First-principles data

formula & symmetry & method & remark & net moment [μB/formula unit] \\
\hline
rhombohedral TiF$_3$ & R$\bar{3}$c & BEEF-vdW & - & 1.0 \\
Th2PaTc2 & R-3 & r²SCAN & - & 0.00 \\
trigonal Mo$_2$V$_2$S$_3$Te$_5$ & P3m1 & rVV10 & another spin order may be lower & 1.65 \\
NaGdTi2O6 & Pmc2_1 & r2SCAN+U & - & 0.00 \\
orthorhombic Tl$_2$Se & Cmc2$_1$ & r2SCAN+rVV10 & - & 0.00 \\
rhombohedral LiMg$_2$Mn$_3$O$_8$ & R3m & GGA-PBE & another spin order may be lower & 8.00 \\
orthorhombic TbIrGe & Pnma & r²SCAN & 4f moments left out & 0.00 \\
orthorhombic Ti$_3$Sn & Cmcm & r²SCAN & - & 0.00 \\
orthorhombic KNb$_2$Se$_4$ & Pnnm & r2SCAN+rVV10 & the magnetic order is undecided & 0.00 \\
tetragonal NaLaCo$_4$B$_4$ & P4/mmm & r²SCAN & - & 0.00 \\
tetragonal CaZn$_{11}$ & I4$_1$/amd & r²SCAN & - & 0.00 \\
HfPtAl & P63/mmc & r²SCAN & the magnetic order is undecided & 0.20 \\
monoclinic Cu$_{16}$Se$_3$S$_5$ & Pm & r²SCAN & - & 0.00 \\
monoclinic NiPt & P2/m & r²SCAN & - & 1.2 \\
rhombohedral ScInO$_3$ & R3c & r²SCAN & - & 0.00 \\
RhAuSn2 & P-3m1 & r²SCAN & - & 0.00 \\
monoclinic CsAgCrCl$_6$ & C2 & r2SCAN+U+rVV10 & - & 0.00 \\
tetragonal LaZnO$_2$ & P4/nmm & r²SCAN & - & 0.00 \\
ZnFeCoO4 & P4122 & PBE+U & - & 0.00 \\
monoclinic GdCu$_8$Cd$_3$GaGe$_3$Te$_4$Se$_{12}$ & Cm & r2SCANh & - & 7.00 \\
hexagonal CrMoPt$_6$ & P$\bar{6}$m2 & r2SCAN+rVV10 & another spin order may be lower & 3.25 \\
FeCu4Al5 & C2/m & GGA-PBEsol & another spin order may be lower & 0.74 \\
rhombohedral NiY$_2$SiO$_6$ & R$\bar{3}$ & r²SCAN & another spin order may be lower & 2.0 \\
LiSr2RhH6 & Fm-3m & r²SCAN & - & 0.00 \\
HgZn2BeTe4 & P-4m2 & r2SCAN+rVV10 & - & 0.00 \\
monoclinic Tl$_2$YSb$_4$O$_{12}$Cl & Cm & r2SCAN+rVV10 & - & 0.00 \\
tetragonal Pt$_2$AlO$_6$ & P4$_2$/mnm & r²SCAN & the magnetic order is undecided & 0.70 \\
orthorhombic Li$_4$ZnO$_3$ & Pmn2$_1$ & r2SCAN+rVV10 & - & 0.00 \\
Cu2TeSe2 & C2/m & GGA-PBEsol & - & 0.00 \\
orthorhombic Li$_4$FeAuCl$_8$ & Cmmm & r2SCAN+U & - & 0.00 \\
monoclinic Li$_2$Mg$_2$GeO$_5$ & P2$_1$ & GGA-PBEsol & - & 0.00 \\
monoclinic Zn$_2$InAsN$_4$ & Pc & r²SCAN & - & 0.00 \\